Q: What does r2SCAN+rVV10 give for P2N6H10S (P21/c)?
A: The zz component of the S electric-field-gradient tensor in its principal axis system is 16.9 ×10²¹ V/m², the asymmetry parameter η of the S EFG tensor is 0.22, the magnitude of e²qQ/h at the S site is 28.4 MHz and the highest S NQR frequency is 14.3 MHz.

Task: estimate the r2SCAN with HSE06 band edges result for N on O's site in KS2O3 (Cc) (site 4a at 0.12 0.06 0.44).
Answer: zero-phonon line (ZPL) for electron capture at q = 0 2.96 eV, mean phonon energy of the q → q − 1 electron-capture transition with q = 0 82 meV and emission bandwidth at 300 K for electron capture by a center of charge 0 0.81 eV

Task: estimate the r2SCAN+rVV10 result for Zr<sub>6</sub>CI<sub>14</sub> (Cmce, orthorhombic).
Answer: CBM effective mass 1.00 m0

Q: What does HSE give for Na<sub>2</sub>MnHfTe<sub>4</sub> (P2/m, monoclinic)?
A: The calculated minimum vertical gap between the valence and conduction bands is 0.71 eV and the calculated E<sub>g</sub>^SOC is 0.66 eV.

Q: What does r²SCAN give for Rh<sub>3</sub>GaB (P6<sub>3</sub>/mmc, hexagonal)?
A: The formation enthalpy is -0.36 eV/atom.

Task: estimate the r2SCAN+rVV10 result for Sr<sub>2</sub>P<sub>2</sub>Se<sub>6</sub> (P2<sub>1</sub>/c, monoclinic) (at a temperature of 300 K).
Answer: lattice thermal conductivity κ<sub>L</sub> 1.3 W/(m·K), isotopically pure lattice thermal conductivity 1.3 W/(m·K), κ<sub>lat</sub> (grain size 100 nm) 0.99 W/(m·K), thermal diffusivity due to phonons 0.94 mm²/s, ρc_v 1.42 MJ/(m³ K) and anharmonic phonon linewidth as a percentage of phonon frequency (weighted by heat capacity) 1.8

Q: What does vdW-DF-cx give for ZrTi<sub>5</sub>N<sub>6</sub> (P4/mmm, tetragonal)?
A: The cell volume per atom is 9.9 A^3/atom.

Task: estimate the HSE result for carbon substituting for silicon next to carbon substituting for silicon in alpha-quartz silica (remark: C_Si–C_Si(0) may not be converged; the host may rearrange around C_Si–C_Si(-1)).
Answer: (0/1-) defect level above the top of the valence band 6.03 eV and (0/1-) defect level below the bottom of the conduction band 1.75 eV

Q: What does r2SCAN+rVV10 give for Fm-3m TiN(100) on Fm-3m Ir(100)?
A: The work of separation per unit area is 3.23 J/m^2, the minimum interfacial distance is 2.15 Å and the contact potential difference is -2.91 eV.

Q: What does r2SCAN+rVV10 with HSE06 band edges give for fcc Pt (110) on orthorhombic Ge<sub>2</sub>ON<sub>2</sub> (110) (remark: this method failed a lab check: a barrier's change between two metals on one substrate)?
A: The n-type Schottky barrier is 2.22 eV and the p-type Schottky barrier is 2.24 eV.

Task: estimate the r²SCAN result for CoPt<sub>2</sub>Cu (Cmmm, orthorhombic).
Answer: first-neighbor distance r(Co–Pt) 2.65 Å and first-neighbor distance r(Pt–Cu) 2.65 Å

Task: estimate the r2SCAN+rVV10 with HSE06 band edges result for a CaFe2O4-type SrIn<sub>2</sub>O<sub>4</sub> (100)/trigonal BaZnO<sub>2</sub> (10-10) heterostructure.
Answer: valence band discontinuity ΔE<sub>v</sub> (positive if higher in the film) -0.89 eV and conduction band discontinuity ΔE<sub>c</sub> (positive if higher in the film) -1.38 eV

Task: estimate the r2SCAN+rVV10 shifted to the HSE06 gap result for Cs<sub>4</sub>HfTe<sub>4</sub> (I-42m, tetragonal).
Answer: refractive index in the long-wavelength limit 2.08, ε<sub>inf</sub> 4.31, index of refraction at 589 nm 2.23, long-wavelength Δn 0.012, Δn(589 nm) 0.010 and Abbe number 8.1

Q: What does GW (G0W0@r2SCAN) give for CaSO<sub>4</sub>·2H<sub>2</sub>O gypsum?
A: The calculated minimum vertical gap between the valence and conduction bands is 9.66 eV, the QP weight at the VBM is 0.81 and the quasiparticle weight at the conduction band minimum is 0.88.

Q: What does r2SCAN+U give for K<sub>2</sub>CrH<sub>2</sub>F<sub>8</sub> (P2<sub>1</sub>/c, monoclinic)?
A: The VB1–VB2 splitting in the spin channel of the VBM is 0.00 eV and the energy distance to the opposite-spin VBM is 1.53 eV.

Task: estimate the PBEsol+U result for ordered CeSeBr<sub>0.5</sub>Cl<sub>0.5</sub> (P-4m2, tetragonal) (m/n superlattice, m = 1, n = 1).
Answer: calculated band gap 0.00 eV

Task: estimate the r²SCAN result for Pt<sub>2</sub>ZrO<sub>6</sub> (P4<sub>2</sub>/mnm, tetragonal).
Answer: shear elastic modulus 75 GPa and Young's modulus 204 GPa

Q: What does r2SCAN+rVV10 give for C11H12O5 (P-1)?
A: The CBM effective mass is 9.90 m0.

Task: estimate the r2SCAN+rVV10 result for a film of hexagonal Hf<sub>5</sub>Si<sub>3</sub> (10-11) on trigonal HfS<sub>2</sub> (0001) (remark: this method failed a lab check: work of separation).
Answer: work of separation per unit area 1.35 J/m^2

Q: What does revTPSS give for TiPtSi (Pnma)?
A: The calculated band gap is 0.00 eV.

Task: estimate the r2SCAN + SOC result for V3Rh2Pd3 (Immm).
Answer: magnetocrystalline anisotropy energy per unit volume 0.36 MJ/m³ and magnetocrystalline anisotropy energy 0.084 meV per magnetic atom

Task: estimate the HSE result for Tl<sub>2</sub>Dy<sub>2</sub>NpS<sub>6</sub> (C2/m, monoclinic) (remark: 4f levels left out).
Answer: calculated minimum vertical gap between the valence and conduction bands 2.30 eV

Task: estimate the rigid-ion Morse (force field) result for BaSr<sub>5</sub>ZrO<sub>8</sub> (Immm, orthorhombic).
Answer: G<sub>H</sub> 38.16 GPa, aggregate Young's modulus Y (VRH) 96.39 GPa, maximum zone-centre phonon frequency ω<sub>max</sub> of the modelled cell 674.9 1/cm, alloy formation enthalpy from the Fm-3m parent compounds Sr<sub>6</sub>ZrO<sub>8</sub> and Ba<sub>6</sub>ZrO<sub>8</sub> 8.280 meV per atom, Poisson's ratio ν<sub>H</sub> in the Hill approximation 0.263 and polycrystalline longitudinal sound velocity 4.964 km s⁻¹

Q: What does r2SCAN+rVV10 and r2SCAN give for Ag<sub>2</sub>AsPS<sub>4</sub> (P1, triclinic)?
A: The effective e<sub>33</sub> along the optimum direction is 0.33 C/m², the absolute value of the hydrostatic piezoelectric modulus d<sub>h</sub> is 11.5 pC/N, the max. coupling kt² is 4.2 %, the maximum thickness-shear-mode (TSM) coupling coefficient k² is 5.2 %, the highest transverse thin-film piezoelectric coefficient e<sub>31</sub>,f is 0.25 C/m² and the maximum energy harvesting figure of merit is 0.91 GPa.